| formula | symmetry | theory | result |
|---|---|---|---|
| O8Si3Ti | No. 21 | PET-MAD-S 1.6 (machine-learned potential) | unit cell volume 220.7 Å³; number of atoms in the cell 24 |
| Ta2O5 | Cmmm | PBEsol | cell volume V 193.7 Å³; number of atoms in the cell 14 |
| NiAs-type VS | P63/mmc | LDA | conventional cell volume (4 atoms) 50.31 Å³ |
| As5Ga7Sb2 | No. 119 | PET-OMat-S (machine-learned potential) | unit-cell volume 715.2 Å³; number of formula units Z 2 |
| Bi8Rh7Zr8 | No. 111 | r²SCAN | cell volume V 517.3 Å³; number of formula units Z 1; volume per atom 22.49 Å³ |
| Be3Po4Zn | No. 121 | r²SCAN | cell volume (Z = 2) 428.2 Å³ |
| Li3MgNi4O8 | R-3m | r²SCAN | unit cell volume (hexagonal axes, 48 atoms) 410.4 Å³; volume per atom 8.550 Å³ |
| Li2TeF6 | P-31c | r²SCAN | cell volume V (18 atoms) 209.2 Å³; volume per atom 11.62 Å³ |
| Ba3Se2Te | No. 164 | N12 | unit cell volume (Z = 1) 227.4 Å³ |
| Ni2Pd | No. 164 | SevenNet-l3i5 (machine-learned potential) | unit cell volume 38.01 Å³; number of formula units Z 1; volume per atom 12.67 Å³ |
| Ta | Fm-3m | PBEsol | unit cell volume (4 atoms) 72.93 Å³ |
| Cs2MoO6Th | No. 225 | HSE06 | unit cell volume 632.4 Å³; number of formula units Z 4 |